Simulation summary

[r²SCAN] KLaZr2Se6 in P4/mmm: volume of the unit cell = 284.1 Å³, number of formula units Z = 1
[PET-MAD-S 1.6 (machine-learned potential)] tetragonal BiGa2Sb in P-4m2, No. 115: cell volume = 122.1 Å³, number of atoms in the cell = 4
[rev-vdW-DF2] rhombohedral HfSe6SnTa in R3, No. 146: unit cell volume (hexagonal axes, Z = 3) = 678.9 Å³
[r²SCAN] Lu2InGa2N5 in I4mm: unit cell volume (20 atoms) = 238.2 Å³
[r²SCAN] Fe2GaAl in Pmmm: volume of the conventional unit cell = 207.5 Å³, number of atoms in the cell = 16
[SCAN+rVV10] tetragonal GeMnSn in I4mm, No. 107: unit cell volume (Z = 2) = 110.7 Å³, volume per atom = 18.44 Å³
[GGA-PBEsol] cubic In4MgO8Zn in F-43m, No. 216: volume of the unit cell = 710.2 Å³, number of atoms in the cell = 56
[GGA-PBEsol] tetragonal GaHg2Ni3 in P4/mmm, No. 123: unit cell volume (6 atoms) = 83.60 Å³
[r²SCAN] cubic CrCuF6K2 in Fm-3m, No. 225: conventional cell volume = 542.0 Å³, number of formula units Z = 4
[r²SCAN+rVV10] Ag2HgTeBr2 in Cmc21: unit cell volume (Z = 4) = 670.3 Å³
[MACE-MPA-0 (machine-learned potential)] rhombohedral Sn4Ti7 in R-3m, No. 166: conventional cell volume (hexagonal axes) = 624.9 Å³, number of atoms in the cell = 33, volume per atom = 18.94 Å³
[LDA] tetragonal GeTi3 in I-4, No. 82: unit cell volume = 503.7 Å³, number of atoms in the cell = 32